Simulation summary

We ran PBEsol on V_Ba× in cubic BaSiSr (F-43m) (24 atoms per supercell) (remark: doubtful: the moment doesn't fit the electron count, so bands are partly filled on this k-mesh) and found that its net spin moment of the cell is 0.638 μB and its largest spin moment on one atom is 0.060 μB.
We ran r2SCAN on cubic Ga2LiPt (Fm-3m) and found that its nearest neighbours (Li–Ga) is 2.64 Å and its nearest neighbours (Pt–Ga) is 2.64 Å.
We ran r2SCAN on tetragonal ScSi2 (I41/amd) and found that its shear modulus is 72.7 GPa, its Young's modulus is 173 GPa, its Poisson ratio is 0.19, its density is 3.32 g/cm³, its hydrostatic bulk modulus is 86.7 GPa and its universal anisotropy index is 0.93.
We ran r2SCAN on tetragonal Ga9Sc2Y (P4/mmm) and found that its electrons per atom (filled shells, Ga 4p) is 2.0 and its band centre from the Fermi level (filled shells, Ga 4p) is -3.66 eV.
When rhombohedral Al7CaCu2Y2 (R-3m) is calculated with r2SCAN, the electrons per atom (filled shells, Y 4d) is 2.2, the band centre from the Fermi level (filled shells, Y 4d) is -1.85 eV, the electrons per atom (filled shells, Cu 3d) is 9.7, the band centre from the Fermi level (filled shells, Cu 3d) is -3.64 eV, the electrons per atom (filled shells, Al 3p) is 2.4 and the band centre from the Fermi level (filled shells, Al 3p) is -3.15 eV.
When hexagonal BiC2GaZr4 (P-6m2) is calculated with r2SCAN, the volume is 17.9 Å³/atom.
When the cubic LaPd3 (100)/spinel zinc chromite (100) contact is calculated with r2SCAN+rVV10 with HSE06 band edges (remark: this method failed a lab check: a barrier's change between two metals on one substrate), the electron barrier is 2.17 eV and the hole barrier is 2.09 eV.
When a (100) film of LaRhPdSbAs (about 9 Å thick (on the ordered crystal's own axes), with Ni for the outermost Rh) is calculated with HSE03, the density of states within about 0.2 eV of the Fermi level is 0.436 states/eV per atom.
We ran r2SCAN on rhombohedral Sr4Te3 (R-3m) (uniaxially strained by +1% along [11-20]) and found that its lowest optical phonon at the zone centre (negative if imaginary) is 37.64 cm⁻¹.
When a sheet of S2Si (two monolayers stacked with a 180° twist, sulfur above sulfur) is calculated with r2SCAN+D4, the electron affinity is 5.01 eV.
We ran r2SCAN+rVV10 on Ba3InP3 (Cmce) and found that its shear modulus is 18.0 GPa, its Young's modulus is 47.6 GPa, its Poisson ratio is 0.32, its density is 4.58 g/cm³, its hydrostatic bulk modulus is 44.0 GPa and its universal anisotropy index is 0.33.
When tetragonal AlPdSc2 (P4/mmm) is calculated with r2SCAN, the volume is 18.6 Å³/atom.
We ran r2SCAN on the (100) face of tetragonal Rh2SrZn2 (I4/mmm) (10.6 Å thick film) and found that its density of states within about 0.2 eV of the Fermi level is 0.581 states/eV per atom.
We ran r2SCAN on monoclinic BiGa2InP2 (Cm) and found that its density is 5.717 g/cm³, its mean distance to the nearest neighbour is 2.454 Å, its lattice constant a is 13.70 Å, its lattice constant b is 4.154 Å, its lattice constant c is 5.917 Å and its β of the conventional cell is 115.1 °.
When the 121Sb Mössbauer spectrum of monoclinic C4F12O5Sb2 (C2/c) is calculated with r2SCAN+rVV10, the isomer shift against InSb (Sb) is 9.02 mm/s, the quadrupole coupling (Sb) is 5.35 mm/s, the field gradient Vzz (Sb) is -12.2 ×10²¹ V/m² and the field gradient's asymmetry (Sb) is 0.34.
When ScMgPdAu (F-43m) is calculated with r2SCAN, the states at the Fermi level is 0.51 per eV per atom.
We ran r2SCAN+rVV10 on monoclinic gallium oxide (100) deposited on tetragonal germanium dioxide (110) and found that its work of separation is 0.631 J/m², its shortest distance across is 2.08 Å and its interface dipole is 0.953 eV.
We ran HSE06 on C8H14Cu2N6O5 (C2/c) and found that its calculated least direct gap is 3.90 eV.
When rhombohedral Ag3Sc3Se8Zr (R-3m) is calculated with r2SCAN, the mean Bader charge (Ag) is 0.47 e, the mean Bader charge (Sc) is 1.80 e, the mean Bader charge (Zr) is 2.09 e and the mean Bader charge (Se) is -1.11 e.
We ran r2SCAN+rVV10 on triclinic C14H5AsO5S2W (P-1) and found that its electrons per atom (filled shells, S 3p) is 3.7 and its band centre from the valence band top (filled shells, S 3p) is -4.14 eV.
When monoclinic C15H19NO3 (P21) is calculated with r2SCAN+rVV10, the electron mass (along a) is 8.6 m_e and the electron mass (along b) is 23 m_e.
We ran r2SCAN on YNiZn4 (P-6m2) and found that its wavelength (dip in reflectance) is 430 nm and its reflectance (dip in reflectance) is 43 %.
When tetragonal Cu2HgTm2 (P4/mbm) is calculated with r2SCAN (remark: 4f moments left out), the largest atomic moment is 0.02 μB, the magnetisation is 0.02 T and the size of the spin polarisation at Fermi level is 0.00 %.
When amorphous Sm0.8Nb0.2O1.7 on GaN is calculated with dielectric-dependent PBE0 (remark: a learned potential made the glass; 4f levels left out), the calculated insulator gap is 5.307 eV.
When rhombohedral LaSeTeY (R3m) is calculated with HSE06, the calculated band gap is 0.00 eV.
When Be2Zn4S2TeSe3 (C2) is calculated with r2SCAN, the calculated band gap is 2.26 eV.
When tetragonal As2CaSi (I-42d) is calculated with PBEsol, the mean electron effective mass is 0.45 m_e.
When Sc2Mg2Rh (I4/mmm) is calculated with r2SCAN, the volume is 20.5 Å³/atom.
We ran G0W0 from r2SCAN on orthorhombic C2Si (Pna21) and found that its calculated least direct gap by G0W0 with spin-orbit coupling is 4.12 eV and its calculated excess of the least direct gap over the band gap by G0W0 with spin-orbit coupling is 0.84 eV.
We ran r2SCAN on rhombohedral B6CdO18SnSr6 (R-3) and found that its mean phonon frequency (Sr) is 134 cm-1, its mean phonon frequency (Cd) is 124 cm-1, its mean phonon frequency (Sn) is 218 cm-1, its mean phonon frequency (B) is 892 cm-1 and its mean phonon frequency (O) is 469 cm-1.
When tetragonal Pt6TiZr (P4/mmm) is calculated with r2SCAN, the nearest neighbours (Pt–Pt) is 2.77 Å, the nearest neighbours (Ti–Pt) is 2.77 Å and the nearest neighbours (Zr–Pt) is 2.81 Å.
We ran r2SCAN on orthorhombic LaN3W (Pmc21) and found that its mean electron effective mass is 0.39 m_e.